First-principles data

Formula, Space group, Case, Method, Remark, Result
Zn₂NiIrO₆, "P2₁/c, #14", -, r2SCAN+U, -, elastic shear modulus 74.7 GPa; Young's modulus 197 GPa; negative ratio of transverse to axial strain 0.32; theoretical density 7.86 g/cc; modulus of hydrostatic compression 178 GPa; universal anisotropy 0.09
FeCm4OS6, P63mc, -, DFT (r2SCAN), -, CBM effective mass 4.70 m0
Hf4BiAsP2, P-6m2, -, DFT (r2SCAN), -, ρλ along the worst axis 66.6 ×10⁻¹⁶ Ω m²
Zn₃InGaO₆, "R3m, #160", -, DFT (r2SCAN), -, average on-site force constant of Zn 170 N/m; average on-site force constant of In 268 N/m; average on-site force constant of Ga 319 N/m; average on-site force constant of O 208 N/m
Cs₂CuRuCl₆, "P3̄m1, #164", -, r2SCAN+rVV10, -, Vzz at the Cs nucleus 3.31 ×10²¹ V/m²; Cs quadrupolar asymmetry parameter ηQ 0.00; absolute value of the nuclear quadrupole coupling constant of cesium 0.274 MHz; highest-frequency Cs NQR line 0.059 MHz; Vzz at the Cu nucleus 7.37 ×10²¹ V/m²; Cu quadrupolar asymmetry parameter ηQ 0.00
wurtzite GaN, -, "diffusion of interstitial Ag, q=+1", DFT (r2SCAN), this method missed its lab check, migration barrier in the (0 0 1) plane 0.31 eV
Al₄As₂S₃, "Pna2₁, #33", -, r2SCAN+rVV10, -, volume per atom 22.4 Å3/atom
InAlTe3, Cc, -, HSEsol, -, E_form -0.47 eV/atom
MgHgCd₂S₄, "I4̄2m, #121", "F-for-S substitution (F_S), in the growth that favours it most", r2SCAN+rVV10 with HSE06 band edges, -, formation energy (EF = Eg/2) 1.47 eV
cristobalite-type BAsO₄, "I4̄, #82", "missing As atom (v_As), in the growth that favours it most", r2SCAN with HSE06 band edges, further charges may be stable, energy of formation for net charge +3 with the electron chemical potential at the VBM 0.16 eV; energy of formation for net charge +2 with the electron chemical potential at the VBM 1.98 eV; energy of formation for net charge +1 with the electron chemical potential at the VBM 3.93 eV; energy of formation for net charge 0 with the electron chemical potential at the VBM 7.49 eV; energy of formation for net charge -1 with the electron chemical potential at the VBM 10.91 eV; energy of formation for net charge -2 with the electron chemical potential at the VBM 15.66 eV
Mg₂FeAsO₆, "R3, #146", -, r2SCAN+U, -, largest sphere-integrated spin magnetic moment 3.93 μB
Ti2Mn, Cmcm, -, DFT (r2SCAN), -, mean Bader effective charge QB of Ti 0.78 e; mean Bader effective charge QB of Mn -1.57 e